Calculated properties

trigonal Mg4As2O9 (P-3c1, #165)
functional: DFT (r2SCAN)
volume of the conventional unit cell (30 atoms): 293.1 Å³
volume per atom: 9.770 Å³

orthorhombic KCo3Fe(PO4)3 (Pnnm, #58)
functional: r2SCAN+U
volume of the unit cell: 992.0 Å³
number of atoms in the cell: 80

orthorhombic Fe3Co (Imm2, #44)
functional: DFT-PBEsol
remark: doubtful
unit cell volume (Z = 2): 78.47 Å³

monoclinic Zr2Se3Te (Cc, #9)
functional: rVV10
unit-cell volume (24 atoms): 680.6 Å³

cubic LiCo4As12 (Im-3, #204)
functional: DFT (r2SCAN)
volume of the conventional unit cell: 560.7 Å³
number of formula units Z: 2
volume per atom: 16.49 Å³

monoclinic V2FePt2 (C2/m, #12)
functional: DFT (r2SCAN)
unit-cell volume: 140.7 Å³
number of atoms in the cell: 10

tetragonal RbKCdTe2 (I-4m2, #119)
functional: WC
unit cell volume: 378.3 Å³
number of formula units Z: 2

rhombohedral scandium monochloride (ScCl) (R-3m, #166)
functional: r2SCAN+rVV10
conventional cell volume (hexagonal axes): 274.9 Å³
number of atoms in the cell: 12